Computed values

Q: What does Boltzmann equation in PET-MAD, on a structure that the potential relaxed and DFT didn't, with Na's mass set to 63.5 give for NaCuCo2O4 (sodium copper cobalt oxide) [P-3m1] (temperature: 300, mass of: Na, mass: 63.5)?
A: The mean lattice thermal conductivity at 300 K by the Boltzmann equation in a learned potential, with one element's mass changed is 41.85 W/(m K), the lattice thermal conductivity in its best direction at 300 K by the Boltzmann equation in a learned potential, with one element's mass changed is 55.18 W/(m K), the lattice thermal conductivity in its worst direction at 300 K by the Boltzmann equation in a learned potential, with one element's mass changed is 15.19 W/(m K), the ratio of the best direction's lattice thermal conductivity to the worst's at 300 K by the Boltzmann equation in a learned potential, with one element's mass changed is 3.63, the mean lattice thermal conductivity with one isotope of each element at 300 K by the Boltzmann equation in a learned potential, with one element's mass changed is 42.56 W/(m K) and the mean width of the phonons, as a share of their frequency, at 300 K by the Boltzmann equation in a learned potential, with one element's mass changed is 0.73 %.

Q: What does Boltzmann equation in PET-MAD, on a structure that the potential relaxed and DFT didn't, with K's mass set to 137.3 give for K2BaTa2O7 (potassium barium tantalum oxide) [I4/mmm] (temperature: 300, mass of: K, mass: 137.3)?
A: The mean lattice thermal conductivity at 300 K by the Boltzmann equation in a learned potential, with one element's mass changed is 4.11 W/(m K), the lattice thermal conductivity in its best direction at 300 K by the Boltzmann equation in a learned potential, with one element's mass changed is 5.59 W/(m K), the lattice thermal conductivity in its worst direction at 300 K by the Boltzmann equation in a learned potential, with one element's mass changed is 1.14 W/(m K), the ratio of the best direction's lattice thermal conductivity to the worst's at 300 K by the Boltzmann equation in a learned potential, with one element's mass changed is 4.88, the mean lattice thermal conductivity with one isotope of each element at 300 K by the Boltzmann equation in a learned potential, with one element's mass changed is 4.12 W/(m K) and the mean width of the phonons, as a share of their frequency, at 300 K by the Boltzmann equation in a learned potential, with one element's mass changed is 2.43 %.

Task: estimate the Boltzmann equation in PET-MAD, on a structure that the potential relaxed and DFT didn't, with S's mass set to 79 result for Mg13S6Se7 [R-3] (temperature: 300, mass of: S, mass: 79.0).
Answer: mean lattice thermal conductivity at 300 K by the Boltzmann equation in a learned potential, with one element's mass changed 3.73 W/(m K), lattice thermal conductivity in its best direction at 300 K by the Boltzmann equation in a learned potential, with one element's mass changed 4.19 W/(m K), lattice thermal conductivity in its worst direction at 300 K by the Boltzmann equation in a learned potential, with one element's mass changed 3.51 W/(m K), ratio of the best direction's lattice thermal conductivity to the worst's at 300 K by the Boltzmann equation in a learned potential, with one element's mass changed 1.19, mean lattice thermal conductivity with one isotope of each element at 300 K by the Boltzmann equation in a learned potential, with one element's mass changed 3.78 W/(m K) and mean width of the phonons, as a share of their frequency, at 300 K by the Boltzmann equation in a learned potential, with one element's mass changed 3.28 %